DFT results

At the r2SCAN+rVV10 level, RbTlGeSeS2 (C2/m, No. 12) shows a conduction-band effective mass along b of 0.78 m_e, a conduction-band effective mass at 5° from [10−1] of 1.1 m_e and a conduction-band effective mass at 16° from [101] of 2.8 m_e.
According to GGA-PBEsol, Co2PdPt4 (I4mm, No. 107) (in the Co2PdNi4 lattice) has a density of electronic states g(E) within roughly 0.2 eV on either side of the Fermi level of 1.099 states/eV per atom, a spin polarization around the Fermi energy of -6.01 % and a maximum local spin moment of 1.485 Bohr magnetons.
At the r²SCAN level, Ba2Au6Sn3 (P-62m, No. 189) shows a density of states at the Fermi energy including spin-orbit interaction of 0.45 per eV per atom.
At the r2SCAN+U+rVV10 level, Rb2WBr2Cl4 (I4/mmm, No. 139) shows an avg. Bader vol. (Rb) of 27.6 Å3, an avg. Bader vol. (W) of 13.3 Å3, an avg. Bader vol. (Br) of 35.2 Å3 and an avg. Bader vol. (Cl) of 30.4 Å3.
At the r²SCAN level, NbRuCu4 (F-43m) shows a B0 of 212 GPa.
According to r²SCAN, Hg2W2O7 (P2/c, No. 13) has a B0 of 69 GPa.
According to r2SCAN+rVV10, KSrYCl6 (P-31c, No. 163) has a volume of 31.8 Å³ per atom.
At the r²SCAN level, YCuTeS (Cm, No. 8) (remark: doubtful) shows a direction-averaged optical dielectric constant of 9.444 and an isotropically averaged refractive index n(λ → ∞) of 3.073.
At the r2SCAN+rVV10 level, Y4Sb3P (Cmmm, No. 65) shows a density of states at the Fermi energy including spin-orbit interaction of 0.12 per eV per atom.
At the r²SCAN level, La5MgCu4 (P4/mmm) shows an imaginary part of the interband dielectric function at 0.5 eV of 50, an imaginary part of the interband dielectric function at 0.75 eV of 31, an imaginary part of the interband dielectric function at 1 eV of 23, an imaginary part of the interband dielectric function at 1.25 eV of 21, an imaginary part of the interband dielectric function at 1.5 eV of 19 and an imaginary part of the interband dielectric function at 2 eV of 15.
According to r2SCAN+rVV10, the PuSbTe (101) surface (P4/nmm, No. 129) (top layer Te, then Sb) has a Pu magnetic moment (topmost sites, within atomic spheres) of 5.04 Bohr magnetons.
At the r²SCAN level, SrCu2GaAl2 (Cmcm) shows an average interband ε₂ between 800 and 2500 nm of 29.